Simulation summary

## V<sub>2</sub>Ba<sub>3</sub>Se<sub>8</sub> in R-3m, holes
r2SCAN with spin–orbit coupling results
remark: The undoped crystal's own electrons and holes change the coefficient by 10 μV/K or more up to 10¹⁸ per cm³ at 900 K, and the second set's often at heavier doping and lower temperature too. Those values hang on the gap, and on giving electrons and holes the same relaxation time. r2SCAN usually makes a gap too narrow. HSE06 gives these bands a gap of 1.50 eV
Seebeck coefficient at 300 K (doping 1e+18 per cm³): 486 μV/K
Seebeck coefficient at 300 K (doping 1e+19 per cm³): 288 μV/K
Seebeck coefficient at 300 K (doping 1e+20 per cm³): 99 μV/K
Seebeck coefficient at 300 K (doping 1e+21 per cm³): 54 μV/K

## Sc<sub>3</sub>YLa<sub>4</sub>Se<sub>8</sub> in R-3m
r2SCAN results
plasma frequency: 4.64 eV
rms Fermi velocity: 6.12 ×10⁵ m/s
resistivity times mean free path: 15.0 ×10⁻¹⁶ Ω m²
lowest plasma frequency: 4.51 eV
highest plasma frequency: 4.90 eV
resistivity times mean free path along best axis: 13.4 ×10⁻¹⁶ Ω m²

## GaFeTb<sub>3</sub>S<sub>7</sub> in P6<sub>3</sub>
r2SCAN results
mean Bader charge (Tb): 1.98 e
mean Bader charge (Fe): 1.07 e
mean Bader charge (Ga): 1.32 e
mean Bader charge (S): -1.19 e

## Y2ScGaN4 in Pmmm
HSE06 results
volume: 12.7 Å³/atom

## Sr2SmSbO6 in P21/c, W on Sb's site
r2SCAN with HSE06 band edges results
remark: further charges may be stable
unpaired electrons (charge +1): 0.00
unpaired electrons (charge 0): 1
unpaired electrons (charge -1): 2

## ordered In<sub>0.5</sub>Al<sub>0.5</sub>N in Pna2<sub>1</sub>, n-type conduction
r2SCAN with spin–orbit coupling results
Seebeck coefficient at 900 K (doping 1e+18 per cm³): -446 μV/K
Seebeck coefficient at 900 K (doping 1e+19 per cm³): -253 μV/K
Seebeck coefficient at 900 K (doping 1e+20 per cm³): -97 μV/K

## CoMo<sub>2</sub>TiP<sub>4</sub> in P-3m1
r2SCAN results
states at the Fermi level per eV per atom of its element (Ti 3d): 1.49
states at the Fermi level per eV per atom of its element (Mo 4d): 0.64
states at the Fermi level per eV per atom of its element (Co 3d): 0.79
states at the Fermi level per eV per atom of its element (P 3p): 0.16

## Ba2Mg2As2O in P63/mmc, at 300 K
r2SCAN+rVV10 results
lattice thermal conductivity: 4.0 W/(m K)
isotopically pure lattice thermal conductivity: 4.0 W/(m K)
lattice thermal conductivity in 100 nm grains: 2.6 W/(m K)
lattice thermal diffusivity: 2.6 mm²/s
isochoric heat capacity: 1.53 MJ/(m³ K)
heat capacity weighted anharmonic linewidth percent of frequency: 1.2